DFT results

RuI3 in R-3 was studied in PBEsol+DMFT, where its electronic heat capacity coefficient γ equals 22.288 mJ/(mol K²).
FeCoAs in P-62m was studied in PBEsol+DMFT, where its electronic heat capacity coefficient γ equals 40.74 mJ/(mol K²).
Within r²SCAN, Nb2IrB2 in P4/mbm is found to have an energy above hull of 59 meV/atom, a cohesive energy of 7.22 eV/atom, a states at Fermi level of 0.66 per eV per atom, an unenhanced Sommerfeld coefficient of 7.75 mJ/(mol K²), a density of 11.05 g/cm³ and a formation energy with spin-orbit coupling of -0.743 eV/atom.
Within r²SCAN, SrNiPdAs2 in P4/nmm is found to have an energy above hull of 58 meV/atom, a cohesive energy of 3.99 eV/atom, a states at Fermi level of 0.56 per eV per atom, an unenhanced Sommerfeld coefficient of 6.60 mJ/(mol K²) and a density of 7.12 g/cm³.
pyrochlore Y2Ge2O7 was studied in r²SCAN, where its isochoric heat capacity (50 K) equals 21 J/(mol K), its isochoric heat capacity (100 K) equals 69 J/(mol K), its isochoric heat capacity (200 K) equals 154 J/(mol K), its isochoric heat capacity (298 K) equals 202 J/(mol K), its isochoric heat capacity (600 K) equals 252 J/(mol K) and its isochoric heat capacity (1000 K) equals 266 J/(mol K).
Within PBEsol+DMFT, VRuCoNi in Pmmm is found to have an electronic heat capacity coefficient γ of 19.788 mJ/(mol K²).
Within r²SCAN, LiSr2(CN2)I3 in Fd-3m is found to have an isochoric heat capacity (50 K) of 86.4 J/(mol K), an isochoric heat capacity (100 K) of 138.6 J/(mol K), an isochoric heat capacity (200 K) of 176.4 J/(mol K), an isochoric heat capacity (298 K) of 190.8 J/(mol K), an isochoric heat capacity (600 K) of 207.9 J/(mol K) and an isochoric heat capacity (1000 K) of 216.0 J/(mol K).
Within r²SCAN+rVV10, MnTeSe4 in P2/m is found to have an energy above hull of 48 meV/atom, a cohesive energy of 3.10 eV/atom, a states at Fermi level of 0.26 per eV per atom, an unenhanced Sommerfeld coefficient of 3.66 mJ/(mol K²), a density of 5.74 g/cm³ and a formation energy with spin-orbit coupling of -0.295 eV/atom.
Within r²SCAN+U, rock-salt NiO is found to have an isochoric heat capacity (50 K) of 3.0 J/(mol K), an isochoric heat capacity (100 K) of 14.4 J/(mol K), an isochoric heat capacity (200 K) of 32.2 J/(mol K), an isochoric heat capacity (298 K) of 40.2 J/(mol K), an isochoric heat capacity (600 K) of 47.2 J/(mol K) and an isochoric heat capacity (1000 K) of 48.8 J/(mol K). In experiments on NiO (Fm-3m), the heat capacity is 44.31 J/(mol K) (298 K).
ordered Mg0.75Hg0.25O in Pmn2_1 was studied in r²SCAN, where its isochoric heat capacity (50 K) equals 6.6 J/(mol K), its isochoric heat capacity (100 K) equals 14.6 J/(mol K), its isochoric heat capacity (200 K) equals 29.8 J/(mol K), its isochoric heat capacity (298 K) equals 38.2 J/(mol K), its isochoric heat capacity (600 K) equals 46.4 J/(mol K) and its isochoric heat capacity (1000 K) equals 48.6 J/(mol K).
RbAc2IrO6(O2) in P2/m was studied in r²SCAN, where its energy above hull equals 70 meV/atom, its cohesive energy equals 5.16 eV/atom, its states at Fermi level equals 0.32 per eV per atom, its unenhanced Sommerfeld coefficient equals 8.9 mJ/(mol K²), its density equals 8.04 g/cm³ and its formation energy with spin-orbit coupling equals -2.030 eV/atom.
Within r²SCAN, SrCo2GeN in Cmcm is found to have an energy above hull of 38 meV/atom, a cohesive energy of 4.39 eV/atom, a states at Fermi level of 0.37 per eV per atom, an unenhanced Sommerfeld coefficient of 4.35 mJ/(mol K²) and a density of 6.61 g/cm³.
Within PBEsol+DMFT, Ru3Ga in Pm-3m (in the Fe3Ga lattice) is found to have an electronic heat capacity coefficient γ of 15.256 mJ/(mol K²).
Within r²SCAN+rVV10, SiAsSe in Pnna is found to have a vibrational entropy (50 K) of 12.3 J/(mol K), a vibrational entropy (100 K) of 33.0 J/(mol K), a vibrational entropy (200 K) of 67.2 J/(mol K), a vibrational entropy (298 K) of 92.4 J/(mol K), a vibrational entropy (600 K) of 141.3 J/(mol K) and a vibrational entropy (1000 K) of 178.8 J/(mol K).
MnScO3 in P6_3cm was studied in r²SCAN+U, where its volume at 300 K equals 11.12 Å³/atom, its density at 300 K equals 4.42 g/cm³, its static bulk modulus equals 186 GPa, its bulk modulus at 0 K equals 181 GPa, its bulk modulus at 300 K equals 179 GPa and its heat capacity at constant pressure at 300 K equals 95.5 J/(mol K). In the lab, MnScO3 (P63cm) shows a density of 4.48 g/cm³ (hexagonal, LuMnO3 type, X-ray).
Within r²SCAN+rVV10, tin zinc gallium aluminum oxide glass (Zn/(Sn+Zn+Ga+Al) = 0.2, Ga/(Sn+Zn+Ga+Al) = 0.14, Al/(Sn+Zn+Ga+Al) = 0.09) (remark: a learned potential made the glass) is found to have a vibrational entropy at 300 K of 2.36 k_B per atom and a zero-point energy of 69.3 meV/atom.
MnCoB3 in Cmcm was studied in r²SCAN, harmonic, where its vibrational entropy at 298 K by r2SCAN equals 69.5 J/(mol K), its highest phonon at Γ without the LO shift by r2SCAN equals 878 cm⁻¹, its most imaginary phonon (negative, or 0 if there is none) by r2SCAN equals 0 cm⁻¹, its lowest optical phonon at Γ (negative if imaginary) by r2SCAN equals 164 cm⁻¹, its mean phonon frequency by r2SCAN equals 459 cm⁻¹ and its zero-point energy by r2SCAN equals 85.4 meV per atom.
Ba8PdPt4 in Cm was studied in r²SCAN, where its energy above hull equals 33 meV/atom, its cohesive energy equals 4.01 eV/atom, its states at Fermi level equals 0.52 per eV per atom, its unenhanced Sommerfeld coefficient equals 15.9 mJ/(mol K²), its density equals 6.62 g/cm³ and its formation energy with spin-orbit coupling equals -0.652 eV/atom.
Within r²SCAN, Cu9In4 with Sb on 2 of 16 In sites is found to have a volume change on forming from the elements of -9.90 %, a heat of formation of 0.00411 eV/atom and an energy above competing phases of 0.053 eV/atom.
Within PBEsol+DMFT, LuCuNO in P4/mmm is found to have an electronic heat capacity coefficient γ of 4.052 mJ/(mol K²).
Ni5Au4 in I4/mmm was studied in PBEsol+DMFT, where its electronic heat capacity coefficient γ equals 100.44 mJ/(mol K²).
BeO in Pm-3n was studied in PET-OMAD-S (machine-learned potential), where its lowest optical phonon at the zone centre (negative if imaginary) equals 317.3 cm⁻¹, its mean linear thermal expansion coefficient at 300 K equals 4.025 10⁻⁶/K, its mean Grüneisen parameter at 300 K equals 0.766, its heat capacity at constant pressure at 300 K equals 27.20 J/(mol K) and its entropy at 298.15 K equals 16.644 J/(mol K). In experiments on BeO (P63mc), the heat capacity is 25.52 J/(mol K) (298 K). In experiments on BeO (bromellite, P63mc), the Grüneisen parameter is 1.27 (298 K) and the standard entropy is 3.37 cal/(mol K) (298 K). In experiments on BeO (zincite (ZnO) type, P63mc), the linear thermal expansion coefficient is 8 10⁻⁶/K (298 to 573 K).
Within PBEsol+DMFT, D019 WCo3 in P63/mmc (+1.6% biaxial strain in the (10-10) plane) is found to have an electronic heat capacity coefficient γ of 18.924 mJ/(mol K²).
Within PET-OMAD-S (machine-learned potential), beta-Ti3Au in Pm-3n is found to have a lowest optical phonon at the zone centre (negative if imaginary) of 106.0 cm⁻¹, a mean linear thermal expansion coefficient at 300 K of 10.24 10⁻⁶/K, a mean Grüneisen parameter at 300 K of 1.708, a heat capacity at constant pressure at 300 K of 95.08 J/(mol K) and an entropy at 298.15 K of 125.84 J/(mol K).